DFT results

crystal; symmetry; method; remark; result
ZnCsPO4; Pna2_1; r²SCAN+rVV10; -; "density 4.23 g/cm³; energy above competing phases -71 meV/atom; cohesive energy 4.84 eV/atom"
InMg; I4_1/a; r²SCAN; -; "density 4.81 g/cm³; energy above competing phases 41 meV/atom; cohesive energy 2.15 eV/atom; states at Fermi level 0.33 per eV per atom"
Ni4Mg4GeSb3; P-43m; r²SCAN+rVV10; -; "density 6.06 g/cm³; energy above competing phases 55 meV/atom; cohesive energy 3.64 eV/atom; states at Fermi level 0.45 per eV per atom"
Cu3SbTe4; I-42m; r²SCAN+rVV10; -; "density 6.23 g/cm³; energy above competing phases 28 meV/atom; cohesive energy 3.21 eV/atom; states at Fermi level 0.25 per eV per atom"
amorphous Ti42Te58 oxide; -; r²SCAN+rVV10; a learned potential made the glass; "density 4.902 g/cm³; Young's modulus 60.526 GPa; mean coordination of the cations 4.530; mean bond length 1.941 Å; formation energy -2.014 eV/atom"
BiNaS2; R-3m; r²SCAN+rVV10; -; "density 5.23 g/cm³; energy above competing phases -95 meV/atom; cohesive energy 3.35 eV/atom"
a-Nb0.55Si0.45O2.275; -; r²SCAN+rVV10; a learned potential made the glass; "density 3.297 g/cm³; Young's modulus 60.742 GPa; mean coordination of the cations 4.736; mean bond length 1.815 Å; formation energy -2.873 eV/atom"
MgGaAt5; P21/m; r²SCAN+rVV10; -; "density 6.68 g/cm³; energy above competing phases 11 meV/atom"
Al8NiSc2; P4/mmm; MS2; -; "density 3.36 g/cm³; states at Fermi level 0.29 per eV per atom"
PdGe4; Ccce; GGA-PBEsol; -; "density 7.515 g/cm³; mean distance to the nearest neighbour 2.578 Å; lattice constant a 5.879 Å; lattice constant b 10.18 Å; lattice constant c 5.860 Å; mean distance from the Ge site to its 2 nearest neighbours 2.582 Å"
Zr3Li2N4; R3m; r²SCAN; -; "density 5.73 g/cm³; energy above competing phases 26 meV/atom; cohesive energy 5.95 eV/atom; states at Fermi level 0.07 per eV per atom"
RbNa2ReO4; I-4; GGA-PBEsol; -; "density 4.760 g/cm³; mean distance to the nearest neighbour 2.080 Å; lattice constant a 5.744 Å; mean distance from Na to its 4 nearest neighbours 2.372 Å"